First-principles data

Formula, Space group, Method, Remark, Second-harmonic coefficient (d33) [pm/V], Second-harmonic coefficient (d31) [pm/V], Second-harmonic coefficient (d11) [pm/V], Second-harmonic coefficient (d22) [pm/V]
CsCd(NO2)3, R3, DFT-r2SCAN, signs depend on the cell's orientation, -6.23, -2.02, 0.52, -0.38